Simulation summary

According to PET-OMAD-S (machine-learned potential), In2Ga2PAs3 [P3m1] has a cell volume of 198.2 Å³ and a number of atoms in the cell of 8.
According to rev-vdW-DF2, InSnCrF6 [P3] has a unit cell volume (Z = 1) of 143.7 Å³.
According to DFT (PBEsol), monoclinic W3Ta2CN4 [Cm] has a volume of the unit cell (Z = 2) of 206.4 Å³ and a volume per atom of 10.32 Å³.
At the r2SCAN+rVV10 level, Cu2Pd3Te4 [Fd-3m] shows a cell volume V (Z = 8) of 1494 Å³.